## GeS4Si [I-4, No. 82], silicon-site vacancy (V(Si))
r2SCAN with HSE06 band edges results
remark: further charges may be stable
ZPL energy for electron capture by the +2 charge state: 2.37 eV
reorganization energy for electron capture by the q = +2 defect: 0.64 eV
vertical emission energy for radiative electron capture by the +2 state: 1.72 eV
300 K emission peak width (FWHM) for capture of a CBM electron by the +2 charge state: 0.45 eV

## BiS2 [C2/m], Br on S's site, site 4i at 0.16 0 0.84
r2SCAN+rVV10 with HSE06 band edges results
ZPL energy for hole capture by the -1 charge state: 0.90 eV
reorganization energy for hole capture by the q = -1 defect: 0.48 eV
mean phonon energy ħω for hole capture at q = -1: 20 meV
Huang–Rhys factor (lower bound) for hole capture in the -1 charge state: 23.6
classical nonradiative hole-trapping barrier (defect charge -1 before capture): 0.09 eV
E_em (radiative h⁺ capture, initial charge -1): 0.42 eV

## BaMgO2 [P4/nmm, No. 129], lithium on the magnesium site (Li(Mg))
r2SCAN with HSE06 band edges results
remark: further charges may be stable
ZPL energy for electron capture by the 0 charge state: 2.98 eV
reorganization energy for electron capture by the q = 0 defect: 0.78 eV
⟨ħω⟩ (e⁻ capture, initial q = 0): 59 meV
lower bound on the HR factor for electron capture at charge 0: 13.2
classical electron capture barrier ΔE_b (initial charge 0): 1.56 eV
vertical emission energy for radiative electron capture by the 0 state: 2.20 eV

## O7Si2Sr2Zn [P-421m, No. 113], nitrogen on the oxygen site (N(O)), 2c site (0, 0.5, 0.84)
r2SCAN with HSE06 band edges results
remark: further charges may be stable
ZPL energy for electron capture by the 0 charge state: 3.66 eV

## orthorhombic FeSi2, aluminum on the silicon site (Al(Si)), Wyckoff site 16g, x = 0.13, y = 0.04, z = 0.73
r2SCAN with HSE06 band edges results
ZPL energy for electron capture by the 0 charge state: 1.35 eV
reorganization energy for electron capture by the q = 0 defect: 0.19 eV
⟨ħω⟩ (e⁻ capture, initial q = 0): 48 meV
lower bound on the HR factor for electron capture at charge 0: 4.0
classical electron capture barrier ΔE_b (initial charge 0): 1.73 eV
vertical emission energy for radiative electron capture by the 0 state: 1.16 eV

## Mg2GeS4 [Pnma], interstitial H
r2SCAN with HSE06 band edges results
ZPL energy for hole capture by the -1 charge state: 2.06 eV
classical nonradiative hole-trapping barrier (defect charge -1 before capture): 0.06 eV

## KNaO5SmTa [P4/nmm, No. 129], titanium on the tantalum site (Ti(Ta))
r2SCAN with HSE06 band edges results
ZPL energy for electron capture by the 0 charge state: 3.59 eV
reorganization energy for electron capture by the q = 0 defect: 1.70 eV
⟨ħω⟩ (e⁻ capture, initial q = 0): 52 meV
lower bound on the HR factor for electron capture at charge 0: 32.8
classical electron capture barrier ΔE_b (initial charge 0): 0.53 eV
vertical emission energy for radiative electron capture by the 0 state: 1.89 eV

## At4Cs2Zn [P21/m, No. 11], astatine-site vacancy (V(At)), Wyckoff 4f, x = 0.45, y = 0.51, z = 0.71
r2SCAN+rVV10 with HSE06 band edges results
ZPL energy for hole capture by the 0 charge state: 2.16 eV
reorganization energy for hole capture by the q = 0 defect: 1.37 eV
mean phonon energy ħω for hole capture at q = 0: 11 meV
Huang–Rhys factor (lower bound) for hole capture in the 0 charge state: 122.4
classical nonradiative hole-trapping barrier (defect charge 0 before capture): 0.12 eV
E_em (radiative h⁺ capture, initial charge 0): 0.79 eV

## GaH4K [Pnma, No. 62], hydrogen-site vacancy (V(H)), Wyckoff 8d, x = 0.08, y = 0.02, z = 0.82
r2SCAN with HSE06 band edges results
remark: further charges may be stable
ZPL energy for hole capture by the 0 charge state: 3.87 eV
reorganization energy for hole capture by the q = 0 defect: 2.32 eV
mean phonon energy ħω for hole capture at q = 0: 58 meV
classical nonradiative hole-trapping barrier (defect charge 0 before capture): 0.26 eV
E_em (radiative h⁺ capture, initial charge 0): 1.56 eV
emission FWHM at 300 K for hole capture in charge state 0: 0.96 eV

## Lu2O5Zr [Cmcm, No. 63], zirconium-on-lutetium antisite defect (Zr(Lu))
r2SCAN with HSE06 band edges results
remark: further charges may be stable
ZPL energy for hole capture by the 0 charge state: 5.00 eV
reorganization energy for hole capture by the q = 0 defect: 1.10 eV
mean phonon energy ħω for hole capture at q = 0: 71 meV
Huang–Rhys factor (lower bound) for hole capture in the 0 charge state: 15.5
classical nonradiative hole-trapping barrier (defect charge 0 before capture): 3.47 eV
E_em (radiative h⁺ capture, initial charge 0): 3.90 eV

## BeGeN2 [I-42d, No. 122], germanium interstitial (Ge(i))
r2SCAN with HSE06 band edges results
ZPL energy for hole capture by the 0 charge state: 2.80 eV
reorganization energy for hole capture by the q = 0 defect: 1.16 eV
E_em (radiative h⁺ capture, initial charge 0): 1.64 eV
emission FWHM at 300 K for hole capture in charge state 0: 0.64 eV

## AlGa7Sb8 [F-43m, No. 216], antimony interstitial (Sb(i))
r2SCAN+rVV10 with HSE06 band edges results
ZPL energy for hole capture by the -1 charge state: 0.69 eV
reorganization energy for hole capture by the q = -1 defect: 0.11 eV
mean phonon energy ħω for hole capture at q = -1: 21 meV
Huang–Rhys factor (lower bound) for hole capture in the -1 charge state: 5.3
classical nonradiative hole-trapping barrier (defect charge -1 before capture): 0.76 eV
E_em (radiative h⁺ capture, initial charge -1): 0.58 eV

## MgN5O2P3Sr [P21/c, No. 14], lithium on the strontium site (Li(Sr))
r2SCAN with HSE06 band edges results
remark: further charges may be stable
ZPL energy for electron capture by the 0 charge state: 4.56 eV
reorganization energy for electron capture by the q = 0 defect: 0.87 eV
⟨ħω⟩ (e⁻ capture, initial q = 0): 97 meV
classical electron capture barrier ΔE_b (initial charge 0): 3.95 eV
vertical emission energy for radiative electron capture by the 0 state: 3.70 eV
300 K emission peak width (FWHM) for capture of a CBM electron by the 0 charge state: 0.70 eV

## scheelite-type BaO4W, niobium on the tungsten site (Nb(W))
r2SCAN with HSE06 band edges results
remark: further charges may be stable
ZPL energy for electron capture by the 0 charge state: 4.44 eV
reorganization energy for electron capture by the q = 0 defect: 1.00 eV
⟨ħω⟩ (e⁻ capture, initial q = 0): 57 meV
lower bound on the HR factor for electron capture at charge 0: 17.7
classical electron capture barrier ΔE_b (initial charge 0): 2.94 eV
vertical emission energy for radiative electron capture by the 0 state: 3.43 eV

## CaFe2O4-type O4SrY2, yttrium interstitial (Y(i))
hybrid DFT (HSE06) results
ZPL energy for hole capture by the +2 charge state: 4.54 eV
reorganization energy for hole capture by the q = +2 defect: 0.91 eV
E_em (radiative h⁺ capture, initial charge +2): 3.63 eV
emission FWHM at 300 K for hole capture in charge state +2: 0.60 eV

## MgS3Zn2 [Imm2, No. 44], lithium on the zinc site (Li(Zn))
r2SCAN with HSE06 band edges results
ZPL energy for electron capture by the 0 charge state: 3.11 eV
reorganization energy for electron capture by the q = 0 defect: 0.63 eV
⟨ħω⟩ (e⁻ capture, initial q = 0): 30 meV
lower bound on the HR factor for electron capture at charge 0: 20.9
classical electron capture barrier ΔE_b (initial charge 0): 2.43 eV
vertical emission energy for radiative electron capture by the 0 state: 2.48 eV